Calculated properties

* SrPb3Po4 in Pm-3m: DFT-PBEsol conventional cell volume (Z = 1) 290.7 Å³
* cubic SrPt₂ in Fd-3m: DFT-PBE conventional cell volume (Z = 8) 489.5 Å³